Simulation summary

Ti₂ZrPd₄Ge₂Si₂ (Immm, orthorhombic) | HSE06 | unit cell volume: 341.4 Å³ | number of formula units Z: 2 | volume per atom: 15.52 Å³
Bi2WO6 (Pca21) | r2SCAN | unit cell volume (Z = 4): 499.3 Å³
SmCsSe₂ (samarium cesium selenide) (R3̄m, rhombohedral) | SCAN+rVV10 | unit cell volume (hexagonal axes, Z = 3): 405.8 Å³ | volume per atom: 33.81 Å³
CaRh₂Sb₂ (calcium rhodium antimonide) (C2/m, monoclinic) | r2SCAN | unit cell volume: 220.4 Å³ | number of formula units Z: 2 | volume per atom: 22.04 Å³
PbSi₄C₄Sn (P3m1, trigonal) | LDA | unit cell volume: 141.2 Å³ | number of atoms in the cell: 10
InAlGa₂As₂P₂ (Pm, monoclinic) | GFN1-xTB (tight binding) | unit cell volume (8 atoms): 185.3 Å³ | volume per atom: 23.16 Å³
intermetallic Ni₃CuIn₂ (P6̄m2, hexagonal) | PET-OMat-S (machine-learned potential) | unit cell volume: 85.90 Å³ | number of atoms in the cell: 6
Ti2BP (P63/mmc) | r2SCAN | unit cell volume (Z = 2): 107.7 Å³ | volume per atom: 13.47 Å³
intermetallic Ni₂Ga₂Sn (P3̄m1, trigonal) | PBEsol | unit cell volume: 75.47 Å³ | number of formula units Z: 1 | volume per atom: 15.09 Å³
antiperovskite Ca₃PbO (Pm3̄m, cubic) | CHGNet 0.3.0 (machine-learned potential) | unit cell volume: 117.1 Å³ | number of formula units Z: 1 | volume per atom: 23.42 Å³
CsGaO₂ (cesium gallium oxide) (Fd3̄m, cubic) | PBEsol | unit cell volume (32 atoms): 592.9 Å³
C15 CaAl₂ (Fd3̄m, cubic) | PET-OMat-S (machine-learned potential) | unit cell volume: 515.3 Å³ | number of formula units Z: 8
SrSiAs (R3) | PET-OMAD-S (machine-learned potential) | unit cell volume (hexagonal axes): 900.3 Å³ | number of atoms in the cell: 36
intermetallic MnCoPb (P6₃/mmc, hexagonal) | PBE | unit cell volume: 97.21 Å³ | number of formula units Z: 2 | volume per atom: 16.20 Å³
TaN (tantalum nitride) (P6₃/mmc, hexagonal) | r2SCAN | unit cell volume (Z = 2): 42.36 Å³
intermetallic AuZr₂ (I4/mmm, tetragonal) | MACE-MPA-0 (machine-learned potential) | unit cell volume: 126.6 Å³ | number of formula units Z: 2